{"compound": "stannite copper cadmium germanium selenide", "space_group": "I-42m, tetragonal", "system": "biaxial ε∥ = -4.5%, (100) plane", "method": "SOGGA", "energy relative to the unstrained cell [meV/atom]": 19.43, "mean in-plane stress, positive in tension [GPa]": -3.062}
{"compound": "O6 Si2 Zr1", "space_group": "C2/c, monoclinic", "system": "N replacing O, Wyckoff position 8f (0.12, 0.06, 0.64)", "method": "r2SCAN with HSE06 band edges", "zero phonon line (electron capture at charge 0) [eV]": 4.14}
{"compound": "Co2 Se4 V1", "space_group": "C2/m, monoclinic", "method": "r2SCAN", "elastic constant (C11) [GPa]": 131, "elastic constant (C12) [GPa]": 59.6, "elastic constant (C13) [GPa]": 47.0, "elastic constant (C22) [GPa]": 167, "elastic constant (C23) [GPa]": 65.4, "elastic constant (C33) [GPa]": 174}
{"compound": "Mg2 S4 Sn1", "space_group": "I-42m, tetragonal", "method": "PET-MAD-S 1.6+D3(BJ) (machine-learned potential)", "shear modulus (Hill average) [GPa]": 14.36, "Young's modulus (Hill average) [GPa]": 37.56, "elastic constant C11 [GPa]": 42.97, "elastic constant C12 [GPa]": 21.39, "elastic constant C13 [GPa]": 30.91, "elastic constant C33 [GPa]": 43.92}
{"compound": "Mn1 Nb5 W4", "space_group": "P4/mmm, tetragonal", "method": "r2SCAN", "remark": "metallic, and in good metals electrons carry most of the heat", "bulk over shear modulus": 2.94, "longitudinal sound speed [km/s]": 4.82, "transverse sound speed [km/s]": 2.33, "mean sound speed [km/s]": 2.62, "Debye temperature [K]": 306, "minimum lattice thermal conductivity [W/(m K)]": 0.81}
{"compound": "Ge2 Nd1 Rh2", "space_group": "I4/mmm, tetragonal", "system": "(0 0 1) slab, Nd termination above Ge", "method": "r2SCAN", "work function [eV]": 2.57}
{"compound": "Ag1 F8 Zn3", "space_group": "Cm, monoclinic", "method": "r2SCAN", "computed gap slope with log volume [eV]": 0.98, "log moment slope with log volume": -0.06}
{"compound": "Al2 Ir1 Pd1 Ti2", "space_group": "P-6m2, hexagonal", "method": "r2SCAN", "quadrupole coupling size (Pd) [MHz]": 139, "highest NQR line (Pd) [MHz]": 41.7}